| compound | symmetry | functional | unit cell volume (Z = 2) [Å³] | volume per atom [Å³] |
|---|---|---|---|---|
| orthorhombic In5Se5Br | Pmn21 | r2SCAN | 606.1 | 27.55 |